Calculated properties

According to r2SCAN+U, MnSbO4 (space group I41md) has a square root of the mean-square Fermi velocity of 1.72 ×10⁵ m/s and a highest plasma frequency ω_p in any direction of 0.39 eV.